Calculated properties

## SiF4 (space group I-43m, No. 217)
r²SCAN results
cell volume: 154.6 Å³
number of formula units Z: 2
volume per atom: 15.46 Å³

## TiCoSn (space group F-43m, No. 216)
r²SCAN results
cell volume: 208.8 Å³
number of atoms in the cell: 12

## NbO2 (space group Pa-3, No. 205)
MACE-MPA-0 (machine-learned potential) results
cell volume (Z = 4): 134.9 Å³
volume per atom: 11.24 Å³

## BaSrTi2O6 (space group P4/mmm, No. 123)
rigid-ion Morse (force field) results
cell volume: 124.5 Å³
number of atoms in the cell: 10

## Bi2ScO4F (space group C2/m, No. 12)
r2SCAN+D3(BJ)-ATM results
cell volume: 216.4 Å³
number of atoms in the cell: 16
volume per atom: 13.53 Å³

## LaGe (space group Cmcm)
PBEsol results
cell volume: 412.5 Å³
number of atoms in the cell: 16

## W3Mo (space group P2/m, No. 10)
EAM (force field) results
cell volume: 63.49 Å³
number of formula units Z: 1
volume per atom: 15.87 Å³

## InCrO3 (space group R-3, No. 148)
r2SCAN+U results
cell volume (hexagonal axes): 336.3 Å³
number of atoms in the cell: 30

## cubic ZnS
r2SCAN+rVV10 results
cell volume: 154.7 Å³
number of atoms in the cell: 8
volume per atom: 19.34 Å³

## PbCl2-type ZrSb2
r²SCAN results
cell volume (Z = 4): 291.4 Å³
volume per atom: 24.28 Å³

## K2CuFeCl6 (space group C2/m, No. 12)
r2SCAN+rVV10 results
cell volume: 471.6 Å³
number of formula units Z: 2
volume per atom: 23.58 Å³

## Pd6ZnIn (space group P4/mmm, No. 123)
r²SCAN results
cell volume: 122.2 Å³
number of atoms in the cell: 8